First-principles data

Within r²SCAN, CaCuScTe2S (No. 63) is found to have a ∂Eg/∂p of -45.0 meV/GPa, a computed bandgap volume deformation potential αV of 2.47 eV, a computed rate of change of the minimum vertical gap with the natural logarithm of volume of 1.76 eV and a K of 55.0 GPa.

Within HSE06+D3, TeBr3 (Cm) (at 1.5 GPa) (remark: without LO-TO splitting) is found to have a highest phonon wavenumber at q = 0 (without LO–TO splitting) of 240 cm^-1.